Computed values

Compound & Symmetry & Theory & Mean electronic permittivity \\
\hline
Zr-Pd-In-Bi compound Zr2Pd2InBi & I-42d, no. 122 & DFT (r2SCAN) & 20.88 \\